lithium indium gallium sulfide Li$_{2}$InGaS$_{4}$ in I$\bar{4}$ by DFT-r2SCAN → conventional cell volume (16 atoms) 344.5 Å³
intermetallic Ti$_{3}$Ru$_{4}$Zn in R$\bar{3}$m by DFT-PBEsol → conventional cell volume (hexagonal axes, 24 atoms) 332.2 Å³, volume per atom 13.84 Å³